Ga$_4$Ir$_3$RuY$_2$ (#115) / r2SCAN / electronic density of states at the Fermi level N(E$_F$): 0.44 per eV per atom
Ti3Ge (Pm-3n) / r2SCAN / lowest Γ-point phonon frequency excluding acoustic modes (imaginary reported as negative): 138.4 cm⁻¹
B2 YAg (110) deposited on orthorhombic MgTe$_2$O$_5$ (001) / r²SCAN+rVV10 / shortest interatomic distance across the interface: 2.04 angstrom / interface dipole potential: 0.12 eV
B$_3$BaLiS$_6$ (#9) / r2SCAN / elastic stiffness C46: 2.9 GPa
MoO$_6$W (#6), 2D form, 2 ML / r²SCAN+rVV10 / cleaving energy: 0.46 J/m^2
AgAlGa$_2$ (#156) / r2SCAN / Ag 4d contribution to N(E$_F$) in states per eV per Ag atom: 0.067 / Ga 4s contribution to N(E$_F$) in states per eV per Ga atom: 0.11 / Ga 4p contribution to N(E$_F$) in states per eV per Ga atom: 0.32 / Al 3p contribution to N(E$_F$) in states per eV per Al atom: 0.25
Fd-3m CoAl2O4(110) on F-43m AlP(110) / r²SCAN+rVV10 / work of separation (WoS): 1.75 J/m^2 / shortest interatomic distance across the interface: 1.79 angstrom / interface dipole potential: -0.502 eV
AlFePtTi (#216) / r2SCAN / G: 83.8 GPa / modulus of elasticity: 217 GPa / Poisson's ratio ν: 0.30 / D$_{calc}$: 9.73 g/cc / bulk modulus −V(∂P/∂V): 179 GPa / universal anisotropy index (5G_V/G$_R$ + K$_V$/K$_R$ − 6): 0.50
AuO$_6$Ru$_2$Y (#41) / r2SCAN / largest local moment: 1.10 μ_B / magnetic polarization J: 0.00 T / absolute spin polarisation at the Fermi level: 0.00 % / ferromagnetic stabilization energy relative to the lowest competing magnetic order: -132 meV per magnetic atom
SrIrPdGaSn (P4/nmm) / r2SCAN / magnitude of the Pd quadrupole coupling constant: 48.2 MHz / highest nuclear quadrupole resonance frequency of palladium: 14.5 MHz / zz component of the Ga electric-field-gradient tensor in its principal axis system: 0.28 ×10²¹ V/m² / (V$_{xx}$ − V$_{yy}$)/V$_{zz}$ at the Ga site: 0.00 / magnitude of the Ga quadrupole coupling constant: 1.16 MHz / highest nuclear quadrupole resonance frequency of gallium: 0.582 MHz
Cs$_4$SeTe (#123) / r²SCAN+rVV10 / enthalpy of formation: -1.26 eV/atom
Al$_4$MnNiO$_9$ (#9) / r²SCAN+U / enthalpy of formation: -2.78 eV/atom